First-principles data

Crystal; Space group; Theory; Electric field gradient (EFG) V_zz at magnesium nuclei [×10²¹ V/m²]; Quadrupole asymmetry parameter for magnesium; Absolute value of eQV_zz/h at the magnesium nucleus [MHz]; Highest Mg NQR frequency [MHz]; Electric field gradient (EFG) V_zz at gallium nuclei [×10²¹ V/m²]; Quadrupole asymmetry parameter for gallium
tetragonal Ga1 Mg2 Rh5 Si2; P4/mbm; r2SCAN; 0.92; 0.75; 4.42; 1.22; 3.42; 0.00